Task: estimate the r²SCAN result for MoB (molybdenum monoboride) (space group #141) ((100) biaxial strain, ε∥ = +1.6%, ε⊥ = 0).
Answer: density of states within about 0.2 eV of the Fermi level 0.336 states/eV per atom, energy relative to the unstrained cell 12.23 meV/atom and mean in-plane stress, positive in tension 11.45 GPa

Task: estimate the HISS result for intermetallic NbPt (space group #10).
Answer: density of states within about 0.2 eV of the Fermi level 0.320 states/eV per atom

Task: estimate the r²SCAN result for the (10-10) face of zirconium nickel phosphide Zr2NiP2 (space group #194) (film thickness 9.7 Å).
Answer: density of states within about 0.2 eV of the Fermi level 0.392 states/eV per atom

Q: What does GGA-PBEsol give for Pt2Ni2CuRu3 (space group Fmmm) (-1% biaxial strain in the (001) plane)?
A: The density of states within about 0.2 eV of the Fermi level is 1.488 states/eV per atom, the energy relative to the unstrained cell is 2.574 meV/atom and the mean in-plane stress, positive in tension is -3.471 GPa.

Task: estimate the optPBE-vdW result for CdGaSn2 (space group P4/mmm) (remark: doubtful).
Answer: density of states within about 0.2 eV of the Fermi level 0.495 states/eV per atom and mean Fermi velocity 10.06 10⁵ m/s

Task: estimate the HSEsol result for Ti8Ta (space group I4/mmm).
Answer: density of states within about 0.2 eV of the Fermi level 1.003 states/eV per atom

Task: estimate the vdW-DF-cx result for the titanium vanadium carbide Ti2V2C3 (space group #139).
Answer: density of states within about 0.2 eV of the Fermi level 0.641 states/eV per atom

Q: What does GGA-PBEsol give for intermetallic UCoGa (space group #189) (+2.4% equibiaxial strain in (0001))?
A: The density of states within about 0.2 eV of the Fermi level is 1.466 states/eV per atom, the spin polarisation near the Fermi level is 56.62 %, the largest spin moment on one atom is 1.118 μB, the energy relative to the unstrained cell is 9.357 meV/atom and the mean in-plane stress, positive in tension is 3.567 GPa.

Task: estimate the SCAN result for intermetallic NbRu (space group #129).
Answer: density of states within about 0.2 eV of the Fermi level 0.895 states/eV per atom

Q: What does r²SCAN give for Nb2Hf2GeSi (space group #99)?
A: The density of states within about 0.2 eV of the Fermi level is 0.642 states/eV per atom.

Q: What does BEEF-vdW give for the titanium zirconium oxide Ti2Zr2O (space group #123) (constrained to the Hf2Zr2O lattice)?
A: The density of states within about 0.2 eV of the Fermi level is 1.023 states/eV per atom, the shear modulus (Hill average) is 51.01 GPa, the Young's modulus (Hill average) is 127.5 GPa, the elastic constant C11 is 162.0 GPa, the elastic constant C12 is 64.79 GPa and the elastic constant C13 is 61.64 GPa.

Task: estimate the GGA-PBEsol result for TaAlW6 (space group P4/mmm) (remark: doubtful).
Answer: density of states within about 0.2 eV of the Fermi level 0.731 states/eV per atom

Task: estimate the r²SCAN result for CaMn2O3 (space group Cmmm) (on the lattice of CaCu2O3).
Answer: density of states within about 0.2 eV of the Fermi level 0.291 states/eV per atom, spin polarisation near the Fermi level -13.31 % and largest spin moment on one atom 3.209 μB

Q: What does rSCAN give for Hf4C3O (space group #65)?
A: The density of states within about 0.2 eV of the Fermi level is 0.211 states/eV per atom.

Q: What does HSE give for intermetallic CrCu3 (space group #221) (remark: not the ground state)?
A: The density of states within about 0.2 eV of the Fermi level is 0.226 states/eV per atom, the spin polarisation near the Fermi level is -29.58 %, the shear modulus (Hill average) is 39.31 GPa, the Young's modulus (Hill average) is 105.1 GPa, the elastic constant C11 is 132.9 GPa and the elastic constant C12 is 94.59 GPa.

Q: What does r²SCAN give for the (10-11) face of lithium calcium silver arsenide Li2CaAg2As2 (space group #166) (film thickness 3.7 Å)?
A: The density of states within about 0.2 eV of the Fermi level is 0.168 states/eV per atom.

Q: What does SCAN give for In3AlNAs3 (space group P3m1) (on the lattice of Ga3AlNAs3)?
A: The density of states within about 0.2 eV of the Fermi level is 0.064 states/eV per atom.

Q: What does HSE give for intermetallic Ba8Mg (space group #139)?
A: The density of states within about 0.2 eV of the Fermi level is 0.873 states/eV per atom.

Q: What does optB88-vdW give for TaSb2 (tantalum diantimonide) (space group #139) (remark: doubtful: it relaxed to a cell whose proportions differ from the given one's by over 8%)?
A: The density of states within about 0.2 eV of the Fermi level is 0.654 states/eV per atom and the mean Fermi velocity is 6.011 10⁵ m/s.

Q: What does r²SCAN give for intermetallic MnCoSn (space group #107)?
A: The density of states within about 0.2 eV of the Fermi level is 0.690 states/eV per atom, the mean Fermi velocity is 3.167 10⁵ m/s, the spin polarisation near the Fermi level is -60.64 % and the largest spin moment on one atom is 3.743 μB.

Q: What does GGA-PBEsol give for intermetallic NiAg3In2 (space group #164)?
A: The density of states within about 0.2 eV of the Fermi level is 0.329 states/eV per atom.

Task: estimate the vdW-DF2 result for Heusler FeCo2In (space group Fm-3m).
Answer: density of states within about 0.2 eV of the Fermi level 0.361 states/eV per atom, mean Fermi velocity 5.413 10⁵ m/s, spin polarisation near the Fermi level 12.56 % and largest spin moment on one atom 2.837 μB

Task: estimate the LAK result for intermetallic WRu2Ni (space group #123).
Answer: density of states within about 0.2 eV of the Fermi level 0.497 states/eV per atom and mean Fermi velocity 5.129 10⁵ m/s

Q: What does HSE12 give for Lu3CP (space group Cmcm)?
A: The density of states within about 0.2 eV of the Fermi level is 0.397 states/eV per atom.